## Y4Ru3Rh [P4/mmm]
DFT-r2SCAN results
real part of the dielectric function at 633 nm: -1.9
dielectric loss factor ε″ at 633 nm wavelength: 11

## Al4GaPt3Sr2 [P-4m2, no. 115]
DFT-r2SCAN results
real part of the dielectric function at 633 nm: -14
dielectric loss factor ε″ at 633 nm wavelength: 22

## As6Sc5Zr [C2/m, no. 12]
DFT-r2SCAN results
real part of the dielectric function at 633 nm: 11
dielectric loss factor ε″ at 633 nm wavelength: 13

## Ba2Ge2In3 [C2/m, no. 12]
DFT-r2SCAN results
real part of the dielectric function at 633 nm: -6.2
dielectric loss factor ε″ at 633 nm wavelength: 21

## Fe3MoSc2 [P63/mmc, no. 194]
DFT-r2SCAN results
real part of the dielectric function at 633 nm: -2.3
dielectric loss factor ε″ at 633 nm wavelength: 20

## Cu4NbPd [F-43m, no. 216]
DFT-r2SCAN results
real part of the dielectric function at 633 nm: 3.5
dielectric loss factor ε″ at 633 nm wavelength: 20

## HoCuSi [P63/mmc]
DFT-r2SCAN results
real part of the dielectric function at 633 nm: -8.9
dielectric loss factor ε″ at 633 nm wavelength: 16

## MgZr2Zn2 [P4/mbm]
DFT-r2SCAN results
real part of the dielectric function at 633 nm: -5.3
dielectric loss factor ε″ at 633 nm wavelength: 22

## Ag4Ge3InSr2 [P-4m2, no. 115]
DFT-r2SCAN results
real part of the dielectric function at 633 nm: -9.2
dielectric loss factor ε″ at 633 nm wavelength: 8.5

## Y6PdZn5 [Immm]
DFT-r2SCAN results
real part of the dielectric function at 633 nm: -0.14
dielectric loss factor ε″ at 633 nm wavelength: 14

## GeNiPd [P-62m, no. 189]
DFT-r2SCAN results
real part of the dielectric function at 633 nm: -0.93
dielectric loss factor ε″ at 633 nm wavelength: 20

## CoRh2 [P-3m1]
DFT-r2SCAN results
real part of the dielectric function at 633 nm: -26
dielectric loss factor ε″ at 633 nm wavelength: 27

## Ca2AuGa7 [P-4m2]
DFT-r2SCAN results
real part of the dielectric function at 633 nm: 0.15
dielectric loss factor ε″ at 633 nm wavelength: 28

## Au6MgZn8 [R-3, no. 148]
DFT-r2SCAN results
real part of the dielectric function at 633 nm: -5.9
dielectric loss factor ε″ at 633 nm wavelength: 15

## MgPd2Si2 [Fmmm, no. 69]
DFT-r2SCAN results
real part of the dielectric function at 633 nm: -8.0
dielectric loss factor ε″ at 633 nm wavelength: 25

## AgAlBa2Mg6 [R-3m, no. 166]
DFT-r2SCAN results
real part of the dielectric function at 633 nm: -9.7
dielectric loss factor ε″ at 633 nm wavelength: 23

## AuGa2Mg8 [C2/m, no. 12]
DFT-r2SCAN results
real part of the dielectric function at 633 nm: -20
dielectric loss factor ε″ at 633 nm wavelength: 33

## Au2DyIn [Fm-3m, no. 225]
DFT-r2SCAN results
real part of the dielectric function at 633 nm: -19
dielectric loss factor ε″ at 633 nm wavelength: 11

## Pd13S3 [Fd-3m, no. 227]
DFT-r2SCAN results
real part of the dielectric function at 633 nm: -3.7
dielectric loss factor ε″ at 633 nm wavelength: 19

## CaGe2RhRu [I-4m2, no. 119]
DFT-r2SCAN results
real part of the dielectric function at 633 nm: 2.2
dielectric loss factor ε″ at 633 nm wavelength: 17

## Ga3ZnZr4 [Pmm2, no. 25]
DFT-r2SCAN results
real part of the dielectric function at 633 nm: 0.24
dielectric loss factor ε″ at 633 nm wavelength: 11

## Y2Zn2GeSi [Pmmn]
DFT-r2SCAN results
real part of the dielectric function at 633 nm: 9.6
dielectric loss factor ε″ at 633 nm wavelength: 19

## MnRbSe2 [I-4m2, no. 119]
r2SCAN+rVV10 results
real part of the dielectric function at 633 nm: 2.1
dielectric loss factor ε″ at 633 nm wavelength: 0.61

## SrCaMgZn [P4mm]
DFT-r2SCAN results
real part of the dielectric function at 633 nm: -5.6
dielectric loss factor ε″ at 633 nm wavelength: 9.8

## CrFe2Pt [I4/mmm, no. 139]
DFT-r2SCAN results
real part of the dielectric function at 633 nm: 3.9
dielectric loss factor ε″ at 633 nm wavelength: 31

## AlGaZn [Amm2, no. 38]
DFT-r2SCAN results
real part of the dielectric function at 633 nm: -33
dielectric loss factor ε″ at 633 nm wavelength: 36

## AlAu4CaIn2 [R-3m, no. 166]
DFT-r2SCAN results
real part of the dielectric function at 633 nm: -14
dielectric loss factor ε″ at 633 nm wavelength: 27

## Mg4Pt15In [P4/mmm]
DFT-r2SCAN results
real part of the dielectric function at 633 nm: -4.3
dielectric loss factor ε″ at 633 nm wavelength: 29

## AlAu2Sc2 [P4/mbm, no. 127]
DFT-r2SCAN results
real part of the dielectric function at 633 nm: -3.4
dielectric loss factor ε″ at 633 nm wavelength: 16

## BaGaPZn2 [I4mm, no. 107]
DFT-r2SCAN results
real part of the dielectric function at 633 nm: 13
dielectric loss factor ε″ at 633 nm wavelength: 17

## AgBaMgSr [F-43m, no. 216]
DFT-r2SCAN results
real part of the dielectric function at 633 nm: 2.4
dielectric loss factor ε″ at 633 nm wavelength: 6.8

## Mg7Y [Fm-3m, no. 225]
DFT-r2SCAN results
real part of the dielectric function at 633 nm: -11
dielectric loss factor ε″ at 633 nm wavelength: 12